{"formula": "SrAu8Bi3", "sg": "R3m", "xc": "r2SCAN", "Fermi-level DOS including spin-orbit effects [per eV per atom]": 0.31}